DFT results

compound & symmetry & theory & bulk modulus [GPa] \\
\hline
Cs3PaSe8 & I-42m, tetragonal & r2SCAN+rVV10 & 19 \\
Lu2Mg & P63/mmc, hexagonal & DFT (PBEsol) & 46 \\
Ba2CoInO5 & P21 & r2SCAN+U & 78 \\
ScAlF6 & Fm-3m, cubic & DFT (r2SCAN) & 115 \\